Calculated properties

compound; symmetry; functional; result; experiment
InLi₄NaO₄; P2/m; r²SCAN+rVV10; "mass density 4.01 g/cc; formation energy with respect to competing phases 30 meV atom⁻¹; E_coh per atom 4.11 eV atom⁻¹"; -
UCs₂O₄; I4/mmm; r²SCAN+U; "mass density 6.48 g/cc; formation energy with respect to competing phases -106 meV atom⁻¹"; density 6.6 g/cm³ (tetragonal, 298 K)
KVO₅P; Pna2₁; r²SCAN+U; "mass density 3.13 g/cc; formation energy with respect to competing phases -34 meV atom⁻¹"; -
ZnSr₂SiC₆; P6̄m2; r2SCAN; "width of the spectral range with hyperbolic behavior 0.00 eV; chroma in the L*a*b* color space 6; L* value 64; a* value -2; b* color value (+ yellow, − blue) -6; minimum ħω_p over polarizations 1.90 eV"; -